{"formula": "MgGaH5", "sg": "Pnma", "xc": "r2SCAN meta-GGA", "unit cell volume (28 atoms) [Å³]": 336.3}
{"formula": "monoclinic HfSi2O6", "sg": "C2", "xc": "GGA-PBEsol", "cell volume (18 atoms) [Å³]": 279.6, "volume per atom [Å³]": 15.53}